First-principles data

beta-beryllium monoxide by r2SCAN → shear modulus G 140 GPa, Young's modulus 344 GPa; vs experiment: BeO (P63mc): Young's modulus 310 GPa (ceramic, 98% BeO); BeO (bromellite, P63mc): shear modulus 161.8 GPa (ultrasonic)
TlInI2 (Amm2) by HSE06 → theoretical energy gap 1.96 eV
Y4Mg3Ru2 (P2/m), (10-1) surface, ending in Mg over YMg and, on the other side, ending in YMg over Y by r2SCAN → γ$_{avg}$ 0.81 J/m^2, average tensile surface stress (τ$_{11}$ + τ$_{22}$)/2 0.0 N/m
MnFeB$_{2}$ (No. 38) by r2SCAN → shear modulus G 188 GPa, Young's modulus 446 GPa
Mn$_{2}$Pt$_{5}$Si (No. 55) by r2SCAN → mean atomic volume 14.6 Å³/atom
Mn$_{2}$Co$_{3}$In (No. 65) by PET-OMat-S (machine-learned potential) → K$_{0}$ 154 GPa
C5H4AgF3N2O3S (C2/c) by r2SCAN+rVV10 → Bader partial charge averaged over F sites -0.67 e
TaGaAl$_{2}$ (No. 119) by r2SCAN → theoretical energy gap 0.00 eV
C6H16N2S4W (P-1) by r2SCAN+rVV10 → zz component of the W electric-field-gradient tensor in its principal axis system 4.35 ×10²¹ V/m², W quadrupolar asymmetry parameter η$_{Q}$ 0.51
Ba$_{2}$InGa$_{4}$Ge$_{3}$ (No. 115) by r2SCAN → interband ε$_{2}$ at 0.5 eV 60, interband ε$_{2}$ at 0.75 eV 43, interband ε$_{2}$ at 1 eV 30, interband ε$_{2}$ at 1.25 eV 25, interband ε$_{2}$ at 1.5 eV 22, interband ε$_{2}$ at 2 eV 23
V$_{2}$Mo$_{3}$ (No. 166), (02$\bar{2}$1) surface by r2SCAN → WF 3.95 eV
BaAl$_{2}$Si$_{2}$ (No. 139) by HSE06+SOC → intrinsic carrier concentration n$_{i}$ at T = 300 K 9.8e+20 cm^-3, intrinsic carrier concentration n$_{i}$ at T = 600 K 9.9e+20 cm^-3, intrinsic carrier concentration n$_{i}$ at T = 900 K 1e+21 cm^-3